Calculated properties

r2SCAN run on YAgHfS4 [Imma] finished: magnitude of the Hf quadrupole coupling constant = 740 MHz, maximum hafnium nuclear quadrupole resonance (NQR) frequency = 158 MHz
r2SCAN run on Ce2CuSbS5 [Ima2] finished: magnitude of the Sb quadrupole coupling constant = 303 MHz, maximum antimony nuclear quadrupole resonance (NQR) frequency = 90.2 MHz
r2SCAN run on Mg3Ir2PtIn3 [P-62m] finished: magnitude of the In quadrupole coupling constant = 138 MHz, maximum indium nuclear quadrupole resonance (NQR) frequency = 22.6 MHz
r2SCAN+U run on CaZnMn3Si5O15 [P-1] finished: magnitude of the Zn quadrupole coupling constant = 26.9 MHz, maximum zinc nuclear quadrupole resonance (NQR) frequency = 7.73 MHz
r2SCAN run on MgZrAu2Zn2 [P-3m1] finished: magnitude of the Zr quadrupole coupling constant = 20.1 MHz, maximum zirconium nuclear quadrupole resonance (NQR) frequency = 6.02 MHz, principal EFG component Vzz at the Zn site = 9.07 ×10²¹ V/m², Zn quadrupolar asymmetry parameter ηQ = 0.00, magnitude of the Zn quadrupole coupling constant = 26.8 MHz, maximum zinc nuclear quadrupole resonance (NQR) frequency = 8.03 MHz
r2SCAN run on ScMg2Ag [Cmcm] finished: magnitude of the Mg quadrupole coupling constant = 3.33 MHz, maximum magnesium nuclear quadrupole resonance (NQR) frequency = 0.984 MHz, principal EFG component Vzz at the Ag site = 7.01 ×10²¹ V/m², Ag quadrupolar asymmetry parameter ηQ = 0.30
r2SCAN+rVV10 run on KNaHgSe2 [P2/c] finished: magnitude of the Na quadrupole coupling constant = 2.15 MHz, maximum sodium nuclear quadrupole resonance (NQR) frequency = 1.08 MHz, principal EFG component Vzz at the Se site = 35.7 ×10²¹ V/m², Se quadrupolar asymmetry parameter ηQ = 0.02
r2SCAN+U run on KSrCrF6 [P-31c] finished: magnitude of the Sr quadrupole coupling constant = 63.9 MHz, maximum strontium nuclear quadrupole resonance (NQR) frequency = 10.7 MHz, principal EFG component Vzz at the Cr site = 0.49 ×10²¹ V/m², Cr quadrupolar asymmetry parameter ηQ = 0.00, magnitude of the Cr quadrupole coupling constant = 1.79 MHz, maximum chromium nuclear quadrupole resonance (NQR) frequency = 0.897 MHz
r2SCAN run on CaHfNi2Al4 [Amm2] finished: magnitude of the Hf quadrupole coupling constant = 1881 MHz, maximum hafnium nuclear quadrupole resonance (NQR) frequency = 387 MHz
r2SCAN+rVV10 run on C4H14Cl2N2O [C2/c] finished: magnitude of the N quadrupole coupling constant = 1.20 MHz, maximum nitrogen nuclear quadrupole resonance (NQR) frequency = 1.16 MHz, principal EFG component Vzz at the Cl site = 2.49 ×10²¹ V/m², Cl quadrupolar asymmetry parameter ηQ = 0.77, magnitude of the Cl quadrupole coupling constant = 4.91 MHz, maximum chlorine nuclear quadrupole resonance (NQR) frequency = 2.69 MHz
r2SCAN run on CaAlO(BO3) [Ccc2] finished: magnitude of the Al quadrupole coupling constant = 5.77 MHz, maximum aluminum nuclear quadrupole resonance (NQR) frequency = 1.66 MHz, principal EFG component Vzz at the B site = 2.64 ×10²¹ V/m², B quadrupolar asymmetry parameter ηQ = 0.24, magnitude of the B quadrupole coupling constant = 2.60 MHz, maximum boron nuclear quadrupole resonance (NQR) frequency = 1.31 MHz
r2SCAN+U run on KSr2UO5 [Immm] finished: magnitude of the Sr quadrupole coupling constant = 49.2 MHz, maximum strontium nuclear quadrupole resonance (NQR) frequency = 8.06 MHz
r2SCAN run on TiIr2Cu [P4/mmm] finished: magnitude of the Cu quadrupole coupling constant = 7.33 MHz, maximum copper nuclear quadrupole resonance (NQR) frequency = 3.67 MHz
r2SCAN run on K2MgAu4S4 [Ibam] finished: magnitude of the Mg quadrupole coupling constant = 6.04 MHz, maximum magnesium nuclear quadrupole resonance (NQR) frequency = 1.62 MHz, principal EFG component Vzz at the S site = -8.40 ×10²¹ V/m², S quadrupolar asymmetry parameter ηQ = 0.86, magnitude of the S quadrupole coupling constant = 14.1 MHz, maximum sulfur nuclear quadrupole resonance (NQR) frequency = 7.87 MHz
r2SCAN+U run on NiInGaF6 [P312] finished: magnitude of the In quadrupole coupling constant = 56.8 MHz, maximum indium nuclear quadrupole resonance (NQR) frequency = 9.47 MHz, principal EFG component Vzz at the Ga site = 1.04 ×10²¹ V/m², Ga quadrupolar asymmetry parameter ηQ = 0.00, magnitude of the Ga quadrupole coupling constant = 4.30 MHz, maximum gallium nuclear quadrupole resonance (NQR) frequency = 2.15 MHz
r2SCAN run on Pt9InGa2 [P4/mmm] finished: magnitude of the Ga quadrupole coupling constant = 1.77 MHz, maximum gallium nuclear quadrupole resonance (NQR) frequency = 0.887 MHz
r2SCAN run on NaZr2(AsO4)3 [R-3c] finished: magnitude of the Zr quadrupole coupling constant = 3.99 MHz, maximum zirconium nuclear quadrupole resonance (NQR) frequency = 1.20 MHz, principal EFG component Vzz at the As site = 1.88 ×10²¹ V/m², As quadrupolar asymmetry parameter ηQ = 0.11, magnitude of the As quadrupole coupling constant = 14.1 MHz, maximum arsenic nuclear quadrupole resonance (NQR) frequency = 7.07 MHz
r2SCAN run on EuPtAl2Ge [I4mm] finished: magnitude of the Al quadrupole coupling constant = 10.2 MHz, maximum aluminum nuclear quadrupole resonance (NQR) frequency = 2.93 MHz
r2SCAN run on Ti3Zn2Ga [Cmmm] finished: magnitude of the Ga quadrupole coupling constant = 28.0 MHz, maximum gallium nuclear quadrupole resonance (NQR) frequency = 14.0 MHz
r2SCAN run on SrMgAu2Zn2 [P-3m1] finished: magnitude of the Mg quadrupole coupling constant = 3.43 MHz, maximum magnesium nuclear quadrupole resonance (NQR) frequency = 1.03 MHz, principal EFG component Vzz at the Zn site = 6.14 ×10²¹ V/m², Zn quadrupolar asymmetry parameter ηQ = 0.00, magnitude of the Zn quadrupole coupling constant = 18.1 MHz, maximum zinc nuclear quadrupole resonance (NQR) frequency = 5.44 MHz
r2SCAN+U run on Rb2PuAs2O6 [P-3m1] finished: magnitude of the As quadrupole coupling constant = 180 MHz, maximum arsenic nuclear quadrupole resonance (NQR) frequency = 89.9 MHz, principal EFG component Vzz at the O site = 10.1 ×10²¹ V/m², O quadrupolar asymmetry parameter ηQ = 0.04, magnitude of the O quadrupole coupling constant = 6.27 MHz, maximum oxygen nuclear quadrupole resonance (NQR) frequency = 1.88 MHz
r2SCAN run on CuSc2InS4 [Cmcm] finished: magnitude of the Sc quadrupole coupling constant = 3.32 MHz, maximum scandium nuclear quadrupole resonance (NQR) frequency = 0.678 MHz, principal EFG component Vzz at the In site = 3.85 ×10²¹ V/m², In quadrupolar asymmetry parameter ηQ = 0.28, magnitude of the In quadrupole coupling constant = 71.9 MHz, maximum indium nuclear quadrupole resonance (NQR) frequency = 11.9 MHz
r2SCAN+rVV10 run on CsHICl [Pm] finished: magnitude of the H quadrupole coupling constant = 0.077 MHz, maximum hydrogen nuclear quadrupole resonance (NQR) frequency = 0.058 MHz, principal EFG component Vzz at the I site = 19.6 ×10²¹ V/m², I quadrupolar asymmetry parameter ηQ = 0.04, magnitude of the I quadrupole coupling constant = 327 MHz, maximum iodine nuclear quadrupole resonance (NQR) frequency = 98.0 MHz
r2SCAN run on Ta5Ni4As4 [I4/m] finished: magnitude of the As quadrupole coupling constant = 25.6 MHz, maximum arsenic nuclear quadrupole resonance (NQR) frequency = 13.6 MHz
r2SCAN run on LaNiPdAl [R3m] finished: magnitude of the Ni quadrupole coupling constant = 15.1 MHz, maximum nickel nuclear quadrupole resonance (NQR) frequency = 7.56 MHz, principal EFG component Vzz at the Pd site = 11.8 ×10²¹ V/m², Pd quadrupolar asymmetry parameter ηQ = 0.00, magnitude of the Pd quadrupole coupling constant = 188 MHz, maximum palladium nuclear quadrupole resonance (NQR) frequency = 56.3 MHz
r2SCAN+rVV10 run on CsKNaSb [P-3m1] finished: magnitude of the K quadrupole coupling constant = 0.922 MHz, maximum potassium nuclear quadrupole resonance (NQR) frequency = 0.461 MHz, principal EFG component Vzz at the Na site = 1.76 ×10²¹ V/m², Na quadrupolar asymmetry parameter ηQ = 0.00, magnitude of the Na quadrupole coupling constant = 4.42 MHz, maximum sodium nuclear quadrupole resonance (NQR) frequency = 2.21 MHz
r2SCAN+rVV10 run on BaCoPuSe3 [Cmcm] finished: magnitude of the Co quadrupole coupling constant = 23.7 MHz, maximum cobalt nuclear quadrupole resonance (NQR) frequency = 5.05 MHz
r2SCAN+rVV10 run on KCu2AsBr6 [R-3] finished: magnitude of the Cu quadrupole coupling constant = 46.0 MHz, maximum copper nuclear quadrupole resonance (NQR) frequency = 23.0 MHz, principal EFG component Vzz at the As site = -0.70 ×10²¹ V/m², As quadrupolar asymmetry parameter ηQ = 0.00, magnitude of the As quadrupole coupling constant = 5.23 MHz, maximum arsenic nuclear quadrupole resonance (NQR) frequency = 2.61 MHz
r2SCAN+rVV10 run on Mg2In2SeS4 [P-3m1] finished: magnitude of the In quadrupole coupling constant = 206 MHz, maximum indium nuclear quadrupole resonance (NQR) frequency = 34.3 MHz, principal EFG component Vzz at the Se site = -0.47 ×10²¹ V/m², Se quadrupolar asymmetry parameter ηQ = 0.00
r2SCAN run on Ge2ON2 [Imm2] finished: magnitude of the O quadrupole coupling constant = 7.45 MHz, maximum oxygen nuclear quadrupole resonance (NQR) frequency = 2.15 MHz, principal EFG component Vzz at the N site = -7.95 ×10²¹ V/m², N quadrupolar asymmetry parameter ηQ = 0.08, magnitude of the N quadrupole coupling constant = 3.93 MHz, maximum nitrogen nuclear quadrupole resonance (NQR) frequency = 3.02 MHz
r2SCAN run on LiCrN2 [Pna2_1] finished: magnitude of the Cr quadrupole coupling constant = 5.43 MHz, maximum chromium nuclear quadrupole resonance (NQR) frequency = 2.81 MHz
r2SCAN run on Ti2NbV2B6 [Cmmm] finished: magnitude of the Nb quadrupole coupling constant = 31.3 MHz, maximum niobium nuclear quadrupole resonance (NQR) frequency = 5.22 MHz, principal EFG component Vzz at the V site = 1.67 ×10²¹ V/m², V quadrupolar asymmetry parameter ηQ = 0.43, magnitude of the V quadrupole coupling constant = 2.10 MHz, maximum vanadium nuclear quadrupole resonance (NQR) frequency = 0.442 MHz